Formula & Space group & Theory & Result \\
\hline
Ti$_2$TaCo & P4/mmm & r2SCAN+SOC & m$_{orb}$(Ti) for M ∥ c -0.004 Bohr magnetons; m$_{orb}$(Co) for M ∥ c 0.045 Bohr magnetons; local orbital moment on Ta for spin quantisation along the a axis 0.001 Bohr magnetons; local orbital moment on Co for spin quantisation along the a axis 0.047 Bohr magnetons \\
Hf$_3$MnAl$_3$Ge$_2$ & P$\bar{6}$2m & r2SCAN+SOC & μ$_{orb}$ of Hf (spins ∥ [210]) -0.003 Bohr magnetons \\
Sc$_4$CoPt$_3$ & Pmmm & r2SCAN+SOC & m$_{orb}$(Co) for M ∥ c 0.051 Bohr magnetons; μ$_{orb}$ of Co (spins ∥ b) 0.050 Bohr magnetons \\
TlPbVBr6 & P312 & r2SCAN+SOC & μ$_{orb}$ of V (spins ∥ [1 $\bar{1}$ 0]) -0.040 Bohr magnetons \\
V$_5$Mo$_4$Co & P4/mmm & r2SCAN+SOC & m$_{orb}$(Co) for M ∥ c 0.053 Bohr magnetons; local orbital moment on Co for spin quantisation along the a axis 0.051 Bohr magnetons \\
Sc$_4$CoNi$_2$Au & R$\bar{3}$m & r2SCAN+SOC & m$_{orb}$(Co) for M ∥ c 0.045 Bohr magnetons; m$_{orb}$(Ni) for M ∥ c 0.031 Bohr magnetons; local orbital moment on Co for spin quantisation along the a axis 0.044 Bohr magnetons; local orbital moment on Ni for spin quantisation along the a axis 0.032 Bohr magnetons \\
gadolinium calcium oxyborate & Cm & r2SCAN+SOC & Gd orbital moment for magnetization along [−0.06 1 −0.07] 0.012 Bohr magnetons; Gd orbital moment for magnetization along [1 0.02 0.90] 0.012 Bohr magnetons \\